{"compound": "CaLa12Ni6", "space_group": "No. 204", "method": "r2SCAN", "3d-projected local density of states at the Fermi level per eV per calcium atom": 0.86, "5d-projected local density of states at the Fermi level per eV per lanthanum atom": 1.44, "4f-projected local density of states at the Fermi level per eV per lanthanum atom": 0.13, "3d-projected local density of states at the Fermi level per eV per nickel atom": 0.34}
{"compound": "Ge2HgLa2", "space_group": "No. 127", "method": "r2SCAN", "5d-projected local density of states at the Fermi level per eV per lanthanum atom": 0.66, "4f-projected local density of states at the Fermi level per eV per lanthanum atom": 0.072, "5d-projected local density of states at the Fermi level per eV per mercury atom": 0.026, "4s-projected local density of states at the Fermi level per eV per germanium atom": 0.030, "4p-projected local density of states at the Fermi level per eV per germanium atom": 0.29}
{"compound": "BiTe3Y4", "space_group": "No. 65", "method": "r2SCAN+rVV10", "4d-projected local density of states at the Fermi level per eV per yttrium atom": 0.87, "6s-projected local density of states at the Fermi level per eV per bismuth atom": 0.004, "6p-projected local density of states at the Fermi level per eV per bismuth atom": 0.12, "5s-projected local density of states at the Fermi level per eV per tellurium atom": 0.008, "5p-projected local density of states at the Fermi level per eV per tellurium atom": 0.073}
{"compound": "Co2NiRh5", "space_group": "No. 139", "method": "r2SCAN", "3d-projected local density of states at the Fermi level per eV per cobalt atom": 0.70, "3d-projected local density of states at the Fermi level per eV per nickel atom": 0.81, "4d-projected local density of states at the Fermi level per eV per rhodium atom": 0.82}
{"compound": "CaSc6Se8", "space_group": "No. 225", "method": "r2SCAN", "3d-projected local density of states at the Fermi level per eV per calcium atom": 0.13, "3d-projected local density of states at the Fermi level per eV per scandium atom": 0.81, "4p-projected local density of states at the Fermi level per eV per selenium atom": 0.055}
{"compound": "Sr3Pd4In4", "space_group": "Immm", "method": "r2SCAN", "4d-projected local density of states at the Fermi level per eV per strontium atom": 0.31, "4d-projected local density of states at the Fermi level per eV per palladium atom": 0.16, "5s-projected local density of states at the Fermi level per eV per indium atom": 0.058, "5p-projected local density of states at the Fermi level per eV per indium atom": 0.60}
{"compound": "BaMg4Ge2Si", "space_group": "P4/mmm", "method": "r2SCAN", "5d-projected local density of states at the Fermi level per eV per barium atom": 0.085, "4s-projected local density of states at the Fermi level per eV per germanium atom": 0.007, "4p-projected local density of states at the Fermi level per eV per germanium atom": 0.19, "3p-projected local density of states at the Fermi level per eV per silicon atom": 0.12}
{"compound": "Mg3MnRh3", "space_group": "No. 166", "method": "r2SCAN", "3d-projected local density of states at the Fermi level per eV per manganese atom": 0.29, "4d-projected local density of states at the Fermi level per eV per rhodium atom": 0.48}
{"compound": "Hf4NbZn3", "space_group": "No. 123", "method": "r2SCAN", "5d-projected local density of states at the Fermi level per eV per hafnium atom": 0.91, "4d-projected local density of states at the Fermi level per eV per niobium atom": 1.68, "3d-projected local density of states at the Fermi level per eV per zinc atom": 0.017}
{"compound": "AuPdRh2Sc4", "space_group": "No. 166", "method": "r2SCAN", "3d-projected local density of states at the Fermi level per eV per scandium atom": 0.52, "4d-projected local density of states at the Fermi level per eV per rhodium atom": 0.41, "4d-projected local density of states at the Fermi level per eV per palladium atom": 0.20, "5d-projected local density of states at the Fermi level per eV per gold atom": 0.13}
{"compound": "Mg2RhIn5", "space_group": "Cmcm", "method": "r2SCAN", "4d-projected local density of states at the Fermi level per eV per rhodium atom": 0.38, "5s-projected local density of states at the Fermi level per eV per indium atom": 0.089, "5p-projected local density of states at the Fermi level per eV per indium atom": 0.33}
{"compound": "CaGa3Pt", "space_group": "No. 107", "method": "r2SCAN", "3d-projected local density of states at the Fermi level per eV per calcium atom": 0.30, "5d-projected local density of states at the Fermi level per eV per platinum atom": 0.25, "4s-projected local density of states at the Fermi level per eV per gallium atom": 0.055, "4p-projected local density of states at the Fermi level per eV per gallium atom": 0.33}
{"compound": "Ge2Ir3", "space_group": "No. 63", "method": "r2SCAN", "5d-projected local density of states at the Fermi level per eV per iridium atom": 0.39, "4s-projected local density of states at the Fermi level per eV per germanium atom": 0.016, "4p-projected local density of states at the Fermi level per eV per germanium atom": 0.10}
{"compound": "AlGaMg3", "space_group": "No. 71", "method": "r2SCAN", "4s-projected local density of states at the Fermi level per eV per gallium atom": 0.056, "4p-projected local density of states at the Fermi level per eV per gallium atom": 0.42, "3p-projected local density of states at the Fermi level per eV per aluminum atom": 0.37}
{"compound": "YCuPO", "space_group": "P4/nmm", "method": "r2SCAN", "4d-projected local density of states at the Fermi level per eV per yttrium atom": 0.086, "3d-projected local density of states at the Fermi level per eV per copper atom": 0.32, "3p-projected local density of states at the Fermi level per eV per phosphorus atom": 0.82, "2p-projected local density of states at the Fermi level per eV per oxygen atom": 0.042}
{"compound": "AgCu2Pt3", "space_group": "No. 164", "method": "r2SCAN", "5d-projected local density of states at the Fermi level per eV per platinum atom": 0.52, "3d-projected local density of states at the Fermi level per eV per copper atom": 0.13, "4d-projected local density of states at the Fermi level per eV per silver atom": 0.034}
{"compound": "InSb2Se3", "space_group": "No. 164", "method": "r2SCAN+rVV10", "5s-projected local density of states at the Fermi level per eV per indium atom": 0.004, "5p-projected local density of states at the Fermi level per eV per indium atom": 0.002, "5s-projected local density of states at the Fermi level per eV per antimony atom": 0.002, "5p-projected local density of states at the Fermi level per eV per antimony atom": 0.020, "4p-projected local density of states at the Fermi level per eV per selenium atom": 0.007}
{"compound": "Fe8NbY3", "space_group": "No. 160", "method": "r2SCAN", "4d-projected local density of states at the Fermi level per eV per yttrium atom": 0.17, "4d-projected local density of states at the Fermi level per eV per niobium atom": 0.45, "3d-projected local density of states at the Fermi level per eV per iron atom": 0.20}
{"compound": "Au5Mg3", "space_group": "No. 65", "method": "r2SCAN", "5d-projected local density of states at the Fermi level per eV per gold atom": 0.055}
{"compound": "Ti3ZnZr", "space_group": "No. 2", "method": "r2SCAN", "4d-projected local density of states at the Fermi level per eV per zirconium atom": 1.13, "3d-projected local density of states at the Fermi level per eV per titanium atom": 1.11, "3d-projected local density of states at the Fermi level per eV per zinc atom": 0.024}
{"compound": "Bi2Nb4Ni", "space_group": "No. 140", "method": "r2SCAN", "4d-projected local density of states at the Fermi level per eV per niobium atom": 1.12, "3d-projected local density of states at the Fermi level per eV per nickel atom": 0.99, "6s-projected local density of states at the Fermi level per eV per bismuth atom": 0.012, "6p-projected local density of states at the Fermi level per eV per bismuth atom": 0.19}
{"compound": "CoRhPd2As2", "space_group": "P-4m2", "method": "r2SCAN", "3d-projected local density of states at the Fermi level per eV per cobalt atom": 0.24, "4d-projected local density of states at the Fermi level per eV per rhodium atom": 0.10, "4d-projected local density of states at the Fermi level per eV per palladium atom": 0.14, "4s-projected local density of states at the Fermi level per eV per arsenic atom": 0.025, "4p-projected local density of states at the Fermi level per eV per arsenic atom": 0.11}
{"compound": "AsSb4Th5", "space_group": "No. 166", "method": "r2SCAN+rVV10", "6d-projected local density of states at the Fermi level per eV per thorium atom": 0.80, "5f-projected local density of states at the Fermi level per eV per thorium atom": 0.43, "5s-projected local density of states at the Fermi level per eV per antimony atom": 0.006, "5p-projected local density of states at the Fermi level per eV per antimony atom": 0.10, "4s-projected local density of states at the Fermi level per eV per arsenic atom": 0.006, "4p-projected local density of states at the Fermi level per eV per arsenic atom": 0.071}
{"compound": "BiNi4O8", "space_group": "No. 148", "method": "r2SCAN+U", "6s-projected local density of states at the Fermi level per eV per bismuth atom": 0.014, "6p-projected local density of states at the Fermi level per eV per bismuth atom": 0.002, "3d-projected local density of states at the Fermi level per eV per nickel atom": 0.048, "2p-projected local density of states at the Fermi level per eV per oxygen atom": 0.064}